Simulation summary

crystal	space group	system	functional	me* [m0]
MgUCl6	No. 12	-	r²SCAN+rVV10	14.00
MnCr2Se2S2	No. 216	-	DFT-r2SCAN	0.59
NaLuBeSe3	No. 63	-	DFT-r2SCAN	0.53
Cs3LaSb2O6	No. 164	-	DFT-r2SCAN	1.90
Tl4Pm3YS8	No. 166	-	r²SCAN+rVV10	1.10
Rb3K2PuO6	No. 12	-	DFT-r2SCAN	31.00
C23H15NO	P-1	-	r²SCAN+rVV10	3.00
YLuTaAsO8	No. 119	-	TASK	0.72
LiYbO2	R-3m	-	HSEsol	0.73
HgInBF4	No. 12	-	r²SCAN+rVV10	0.62
Mg2ICl3	No. 164	-	r²SCAN+rVV10	0.37
CuAgHgSnSe4	No. 82	-	HSE12	0.07
Lu(HSeO3)(SeO3)·2H2O	No. 19	-	r²SCAN+rVV10	6.40
HoHP4O12	No. 14	-	DFT-r2SCAN	0.55
Rb2Ag2NpS4	C2/m	-	r²SCAN+rVV10	8.10
Rb2Pu2ZrSe6	No. 12	-	r²SCAN+rVV10	5.40
YBr2Cl	C2/m	-	r²SCAN+rVV10	1.50
Li3CeY2S6	No. 12	-	DFT-r2SCAN	0.61
C2H10N2O12S4Zn3	No. 15	-	r²SCAN+rVV10	3.50
YSb2O4Cl	P4/mmm	-	r²SCAN+SOC	0.27
K2TeBr4	No. 139	-	DFT-r2SCAN	0.61
CaGeO3 garnet	-	-	r²SCAN, without spin-orbit coupling, over all directions	0.43
Cs2TeO2F4	No. 12	-	DFT-r2SCAN	0.94
Gd6IrO12	No. 148	-	DFT-r2SCAN	27.00
Ca4AlTi3Si4O19F	P-1	-	DFT-r2SCAN	2.20
InHf2(PO4)3	No. 167	-	DFT-r2SCAN	3.00
Ba2HFI2	No. 115	1/1 superlattice	DFT-PBEsol	0.49
ZnGa2O4	No. 63	-	vdW-DF3-opt1	0.20
wurtzite MgTe	-	+3.6% shear deformation between [1-100] and [11-20]	HSE03	0.18
CeYAl2O6	No. 44	-	r²SCAN+U	12.00
NaAtO2F2	Cmcm	-	DFT-r2SCAN	1.30
CeAgH2Br8	P-1	-	r²SCAN+rVV10	2.80